{"compound": "AgNiSe2 (silver nickel selenide)", "space_group": "R-3m", "method": "HSE06", "sizes of the largest moments within atomic spheres (Ni) [μB]": 1.16}
{"compound": "Rb3Cd2NiF9 (rubidium cadmium nickel fluoride)", "space_group": "P-3m1", "method": "HSE06", "sizes of the largest moments within atomic spheres (Ni) [μB]": 1.76}
{"compound": "Rb2AcOsO6 (rubidium actinium osmium oxide)", "space_group": "Fm-3m", "method": "HSE06", "sizes of the largest moments within atomic spheres (Os) [μB]": 0.44}
{"compound": "NiICl4", "space_group": "C2/c", "method": "HSE06", "sizes of the largest moments within atomic spheres (Ni) [μB]": 1.61, "sizes of the largest moments within atomic spheres (I) [μB]": 0.28}